Calculated properties

Formula  Space group  Case  Functional  Remark  Result
Na$_{4}$Al$_{3}$Ge$_{3}$O$_{12}$Cl  P$\bar{4}$3n  -  HSE06  -  electronic dielectric constant 2.27; optical index n 1.51; refractive index anisotropy (Δn) 0.000; electronic zero-frequency reflectivity R(0) 0.041; α$_{el}$ 26.2 Å³ per formula unit
GeSCl$_{2}$  Pnna  -  r2SCAN+rVV10  -  elastic shear modulus 5.6 GPa; E 13.4 GPa; Poisson ratio (ν) 0.20; theoretical density 2.72 g/cc; bulk modulus (K) 7.3 GPa; Ranganathan–Ostoja-Starzewski anisotropy index 0.79
ScAlTa$_{2}$O$_{8}$  P2  -  HSE06  -  calculated lowest direct band-gap energy E$_{dir}$ 5.450 eV; median of the optical transition energies 10.02 eV
potassium cyanide  P4/mmm  -  an optimally tuned hybrid (PBE-based)  -  calculated smallest vertical gap minus fundamental gap at the optimally tuned hybrid level 0.03 eV; tuned short-range exact-exchange admixture 42.3 %; quadratic spread of the Wannier function used to tune the functional 4.66 Å²
Zr$_{2}$VIn$_{3}$  R$\bar{3}$m  lattice fixed to that of Zr$_{2}$VAl$_{3}$  PBEsol+DMFT  -  maximum dynamically screened moment of a d shell in the paramagnetic state 1.093 μB; instantaneous d-shell moment (maximum over sites) 2.195 μB; quasiparticle mass renormalization 1.741
minrecordite CaZn(CO$_{3}$)$_{2}$  -  electrons  r2SCAN + SOC  -  S at carrier concentration 1e+18 cm⁻³ and T = 600 K -599 μV K⁻¹; S at carrier concentration 1e+19 cm⁻³ and T = 600 K -401 μV K⁻¹; S at carrier concentration 1e+20 cm⁻³ and T = 600 K -211 μV K⁻¹; S at carrier concentration 1e+21 cm⁻³ and T = 600 K -67 μV K⁻¹
Cu3Fe4V6O24  P1  -  r2SCAN+U  -  K$_{0}$ 101 GPa
HfFe$_{6}$Ir  P4/mmm  -  PBEsol  -  theoretical density 11.71 g/cc; avg. NN distance r$_{NN}$ 2.519 angstrom; a-axis length 4.125 angstrom; lattice constant c 5.883 angstrom; mean distance d$_{avg}$ of the 8 nearest atoms from the Hf site 2.562 angstrom
RbNaRe$_{2}$O$_{8}$  C2/m  -  r2SCAN  -  hole mass m$_{h}$ at 2 degrees from [101] 3.4 m₀; hole effective mass along b 6.3 m₀; hole mass m$_{h}$ at 19 degrees from [10$\bar{1}$] 6.8 m₀
Na$_{2}$AgPuBr$_{6}$  P2$_{1}$/c  -  r2SCAN+U  -  magnetic moment on the plutonium atom 4.81 μB
Sc$_{2}$Zn$_{3}$In$_{3}$  P$\bar{6}$m2  -  r2SCAN  -  ε$_{2}$^inter(3 eV) 17; ε$_{2}$^inter(5 eV) 8.3
hexagonal cadmium(II) telluride  -  I-for-Te substitution (I$_{Te}$), in the growth environment that most promotes this defect  r2SCAN+rVV10 with HSE06 band edges  -  E$_{f}$(q = +1, E$_{F}$ = E$_{VBM}$) -0.69 eV; E$_{f}$(q = 0, E$_{F}$ = E$_{VBM}$) 0.91 eV; E$_{f}$(q = -1, E$_{F}$ = E$_{VBM}$) 3.09 eV
NiAu3As8  R-3  -  r2SCAN  -  elastic shear modulus 47.3 GPa; E 124 GPa; Poisson ratio (ν) 0.31; theoretical density 9.05 g/cc; bulk modulus (K) 107 GPa; Ranganathan–Ostoja-Starzewski anisotropy index 0.38
LaNi$_{9}$Ge$_{2}$  I4$_{1}$/amd  -  r2SCAN  -  Ge NQCC (absolute value) 30.8 MHz; maximum germanium nuclear quadrupole resonance (NQR) frequency 5.11 MHz
Cs$_{2}$PuI$_{4}$Br$_{2}$  C2/m  -  r2SCAN+rVV10  -  electron band mass 16.00 m₀
CaPd4Sn6  I-42m  -  r2SCAN  -  reflectance at 450 nm 57 %; reflectance at 550 nm 57 %; reflectance at 633 nm 59 %; reflectance at 650 nm 59 %
diamond-cubic Ge  Fd-3m  S on Ge's site next to Sn on Ge's site  r2SCAN  -  binding energy (isolated defects minus complex) for S$_{Ge}^{+2}$ + Sn$_{Ge}^{0}$ → (S$_{Ge}$-Sn$_{Ge}$)$^{+2}$ 0.31 eV; binding energy (isolated defects minus complex) for S$_{Ge}^{+1}$ + Sn$_{Ge}^{0}$ → (S$_{Ge}$-Sn$_{Ge}$)$^{+1}$ 0.27 eV
NaBa$_{4}$Pu$_{3}$O$_{12}$  C2/m  -  r2SCAN+U  -  minimum Pu–O interatomic distance 1.99 angstrom; minimum Na–O interatomic distance 2.40 angstrom; minimum Ba–O interatomic distance 2.67 angstrom
NaCuTe  P4/nmm  -  r2SCAN  -  basal-plane hole effective mass 0.39 m₀; effective mass of holes in the c direction 1.6 m₀
La$_{6}$Si$_{2}$ON  Fm$\bar{3}$m  -  r2SCAN  -  ε$_{2}$^inter(3 eV) 12; ε$_{2}$^inter(5 eV) 6.3
VRu$_{2}$Ir  P1  -  r2SCAN  -  plasma energy 4.07 eV; rms band velocity at the Fermi level 3.43 ×10⁵ m/s; electrical resistivity times electron MFP 11.5 ×10⁻¹⁶ Ω m²; smallest intraband plasma frequency 3.63 eV; highest plasma frequency ω$_{p}$ in any direction 4.49 eV; resistivity × MFP along the best axis 9.94 ×10⁻¹⁶ Ω m²
Nb$_{2}$WMn  P4/mmm  -  r2SCAN  -  calculated band gap including spin-orbit coupling 0.00 eV
BiZnO3  R3  -  r2SCAN + SOC  The undoped crystal's own electrons and holes change the coefficient by 10 μV/K or more up to 10¹⁸ per cm³ at 600 K and up to 10¹⁹ at 900 K, and the second set's often at heavier doping and lower temperature too. Those values, of which some even have their sign reversed, hang on the gap, and on giving electrons and holes the same relaxation time. r2SCAN usually makes a gap too narrow. HSE06 gives these bands a gap of 1.46 eV  undoped a-axis Seebeck coefficient at 600 K -203 μV K⁻¹; undoped a-axis Seebeck coefficient at 900 K -175 μV K⁻¹; Seebeck coefficient S$_{c}$ of the undoped material at 600 K -311 μV K⁻¹; Seebeck coefficient S$_{c}$ of the undoped material at 900 K -263 μV K⁻¹
ordered Ga$_{1.5}$Al$_{0.5}$O$_{3}$  P$\bar{1}$  temp. 600 K  r2SCAN  -  lattice contribution to the thermal conductivity parallel to a 8.2 W/(m·K); κ$_{L}$ along b 6.4 W/(m·K); κ$_{ph}$ ∥ c 7.8 W/(m·K)